Computed values

cubic YMgAgAu in F$\bar{4}$3m was studied in r2SCAN meta-GGA, where its shear modulus G equals 20.5 GPa, its modulus of elasticity equals 56.9 GPa, its Poisson's ratio σ equals 0.39, its density equals 8.38 g/cm3, its bulk modulus of elasticity equals 82.6 GPa and its universal anisotropy equals 0.00.

Within r2SCAN meta-GGA, BiInS2 in R-3m is found to have a shear modulus G of 22 GPa and a modulus of elasticity of 55 GPa.

Within r2SCAN meta-GGA, Ti2SnSi3 in C2221 is found to have a shear modulus G of 92 GPa and a modulus of elasticity of 222 GPa.

Within r2SCAN meta-GGA, monoclinic Ta$_2$N$_3$F in C2/m is found to have a shear modulus G of 43 GPa and a modulus of elasticity of 119 GPa.

Within r2SCAN meta-GGA, orthorhombic Rh$_3$Zn$_2$Ge in Cmmm is found to have a shear modulus G of 84.7 GPa, a modulus of elasticity of 223 GPa, a Poisson's ratio σ of 0.32, a density of 10.6 g/cm3, a bulk modulus of elasticity of 204 GPa and a universal anisotropy of 0.06.

Within r2SCAN meta-GGA, orthorhombic CdPt$_3$O$_6$ in Cmmm is found to have a shear modulus G of 77 GPa and a modulus of elasticity of 207 GPa.

ScFeCo2 in R-3m was studied in r2SCAN meta-GGA, where its shear modulus G equals 55.9 GPa, its modulus of elasticity equals 149 GPa, its Poisson's ratio σ equals 0.33, its density equals 6.68 g/cm3, its bulk modulus of elasticity equals 146 GPa and its universal anisotropy equals 0.67.

Within r2SCAN meta-GGA, tetragonal TaV$_4$Fe$_5$ in P4/mmm is found to have a shear modulus G of 85.5 GPa, a modulus of elasticity of 210 GPa, a Poisson's ratio σ of 0.23, a density of 8.48 g/cm3, a bulk modulus of elasticity of 127 GPa and a universal anisotropy of 0.03.